First-principles data

* Zn₂HgS₂Te in No. 44: DFT-PBEsol lowest optical phonon at the zone centre (negative if imaginary) 34.29 cm⁻¹
* TiW₁₈O₃₈ in No. 143: r2SCAN+U bulk modulus 233 GPa
* SrAu₃Ge in No. 129: DFT-r2SCAN rms displacement along one axis at 298 K (Sr) 0.120 Å, rms displacement along one axis at 298 K (Au) 0.171 Å, rms displacement along one axis at 298 K (Ge) 0.105 Å
* Ba₂Cu₃O₆ in No. 10: DFT-r2SCAN mean Bader basin volume (Ba) 24.5 Å³, mean Bader basin volume (Cu) 12.2 Å³, mean Bader basin volume (O) 14.6 Å³
* LiTaO₂ in No. 194, missing oxygen atom, under the most favorable growth conditions for the defect: r2SCAN with HSE06 band edges formation energy with Fermi level in mid gap 1.30 eV
* ScCu₈Ga₃ in No. 156: DFT-r2SCAN field gradient Vzz (Sc) -1.06 ×10²¹ V/m², field gradient's asymmetry (Sc) 0.00, quadrupole coupling size (Sc) 5.63 MHz, highest NQR line (Sc) 1.21 MHz
* Au3AlSn2 in Pm: DFT-r2SCAN mean Bader charge (Au) -1.03 e, mean Bader charge (Al) 1.82 e, mean Bader charge (Sn) 0.63 e
* EuRu₂As₂ in No. 139: DFT-r2SCAN shear modulus 49.6 GPa, Poisson ratio 0.25, density 8.90 g/cm³, hydrostatic bulk modulus 62.7 GPa, universal anisotropy index 2.3, bulk over shear modulus 1.63
* SrPd₉As₂ in No. 141: DFT-r2SCAN plasma frequency 3.02 eV, rms Fermi velocity 3.61 ×10⁵ m/s, resistivity times mean free path 21.8 ×10⁻¹⁶ Ω m², lowest plasma frequency 2.26 eV, highest plasma frequency 4.15 eV, resistivity times mean free path along best axis 12.6 ×10⁻¹⁶ Ω m²
* Ba₃Fe₂Ge₄O₁₄ in No. 5: r2SCAN+U elastic constant (C44) 50.1 GPa, elastic constant (C55) 47.8 GPa, elastic constant (C66) 30.4 GPa, elastic constant (C15) 6.5 GPa, elastic constant (C25) -21.6 GPa, elastic constant (C35) 3.0 GPa
* La₃AgGeS₇ in No. 173, negative charge carriers (e⁻): r2SCAN + SOC Seebeck coefficient at 300 K (doping 1e+18 per cm³) -570 μV/K, Seebeck coefficient at 300 K (doping 1e+19 per cm³) -373 μV/K, Seebeck coefficient at 300 K (doping 1e+20 per cm³) -183 μV/K, Seebeck coefficient at 300 K (doping 1e+21 per cm³) -52 μV/K
* amorphous C-Si-N (23 at.% Si and 18 at.% N, balance C, 2.581 g/cm3): r2SCAN+rVV10 (remark: a learned potential made the glass; this method failed its lab check; its conductivities tend to be low) Allen-Feldman thermal conductivity (100 K) 0.450 W/(m K), Allen-Feldman thermal conductivity (150 K) 0.759 W/(m K), Allen-Feldman thermal conductivity (200 K) 1.01 W/(m K), Allen-Feldman thermal conductivity (250 K) 1.21 W/(m K), Allen-Feldman thermal conductivity (400 K) 1.56 W/(m K), Allen-Feldman thermal conductivity (500 K) 1.69 W/(m K)
* Ca2RhIr4B4 in Fmmm: DFT-r2SCAN electrons per atom (filled shells, Rh 4d) 8.3, band centre from the Fermi level (filled shells, Rh 4d) -2.82 eV, electrons per atom (filled shells, Ir 5d) 8.0, band centre from the Fermi level (filled shells, Ir 5d) -3.48 eV, electrons per atom (filled shells, B 2p) 2.6, band centre from the Fermi level (filled shells, B 2p) -4.28 eV
* Ca2ZrO4 in Pbam, Pm on Ca's site: r2SCAN with HSE06 band edges (remark: further charges may be stable) unpaired electrons outside 4f shells (charge +1) 0.00, unpaired electrons outside 4f shells (charge 0) 1
* Ga₄AlSb₅ in No. 160: r2SCAN+rVV10 shifted to the HSE06 gap refractive index at long wavelengths 3.58, electronic permittivity 12.8, refractive index at 589 nm 4.60, birefringence at long wavelengths 0.019, birefringence at 589 nm 0.043, onset of direct absorption at 1 per μm 1.05 eV
* RbHgSbSe3 in P21/c, Au substituting for Hg, 1 in 4: DFT-HSE06 substitution energy 1.3 eV
* ZnAl₂HfO₆ in No. 146: DFT-r2SCAN lowest optical phonon at the zone centre (negative if imaginary) 132.2 cm⁻¹, mean electronic relative permittivity 3.827, long-wavelength refractive index (mean over directions) 1.956, birefringence (extraordinary less ordinary index) -0.063
* GaO in No. 58: the learned potential PET-MAD, at its own relaxed structure and not DFT's volume in a learned potential, at its own relaxed structure 15.09 Å³ per atom, formation energy in a learned potential, at its own relaxed structures -1.707 eV per atom, energy above rivals in a learned potential, at its own relaxed structures 38 meV per atom
* Ca₂AuO₂Cl in No. 166: DFT-HSE06 computed band gap 4.0 eV
* FeTaO₄ in No. 88: DFT-r2SCAN shear modulus 51.4 GPa, Young's modulus 143 GPa
* tetragonal Al₂S₃, missing aluminum atom, reduced coordinates (0, 0.25, 0.2), position 8e: r2SCAN with HSE06 band edges (remark: further charges may be stable) transition level above valence band (+3/+1) 0.20 eV, transition level below conduction band (+3/+1) 2.38 eV, transition level above valence band (+1/-2) 0.79 eV, transition level below conduction band (+1/-2) 1.79 eV, transition level above valence band (-2/-3) 1.07 eV, transition level below conduction band (-2/-3) 1.52 eV
* Ag₂GeF₈ in No. 12: r2SCAN+rVV10 shifted to the HSE06 gap refractive index at long wavelengths 1.77, electronic permittivity 3.13, refractive index at 589 nm 1.92, birefringence at long wavelengths 0.235, birefringence at 589 nm 0.325, onset of direct absorption at 1 per μm 2.69 eV
* YbGeBr4 in P2/m: r2SCAN+rVV10 mean Bader charge (Yb) 1.56 e, mean Bader charge (Ge) 0.97 e, mean Bader charge (Br) -0.63 e
* CaAlBiO in No. 186: DFT-HSE06 computed smallest direct gap 1.427 eV
* Tl₂MgHgCl₆ in No. 14: r2SCAN+rVV10 energy of formation -1.4 eV per atom
* Zr₃TaRu₄ in No. 166: DFT-r2SCAN mean Bader basin volume (Zr) 12.8 Å³, mean Bader basin volume (Ta) 14.6 Å³, mean Bader basin volume (Ru) 20.5 Å³
* TaCoSi in No. 11: DFT-r2SCAN plasma frequency 1.63 eV, rms Fermi velocity 2.05 ×10⁵ m/s, resistivity times mean free path 41.4 ×10⁻¹⁶ Ω m², lowest plasma frequency 1.09 eV, highest plasma frequency 2.30 eV, resistivity times mean free path along best axis 22.7 ×10⁻¹⁶ Ω m²
* Ca₂TaMoO₆ in No. 11: r2SCAN+U shifted to the HSE06 gap refractive index at 589 nm (along b) 2.30, refractive index at 589 nm (at 18° from a) 2.44, refractive index at 589 nm (at 18° from c) 2.47
* PdSnSe₄ in No. 12, holes: HSE06 + SOC Seebeck coefficient at 600 K (doping 1e+18 per cm³) 104 μV/K, Seebeck coefficient at 600 K (doping 1e+19 per cm³) 232 μV/K, Seebeck coefficient at 600 K (doping 1e+20 per cm³) 98 μV/K
* MgZnTe₂ in No. 31: r2SCAN+rVV10 bulk over shear modulus 2.51, longitudinal sound speed 3.82 km/s, transverse sound speed 1.95 km/s, mean sound speed 2.18 km/s, Debye temperature 208 K, minimum lattice thermal conductivity 0.44 W/(m K)
* Rb₂MgI₂Cl₂ in No. 139: r2SCAN+rVV10 mean electron mass 0.45 electron masses
* MgZn₇O₈ in No. 8: DFT-HSE06 electronic permittivity 3.62, refractive index 1.90, birefringence 0.016, reflectance below the gap 0.097, electronic polarisability 21.0 Å³ per formula unit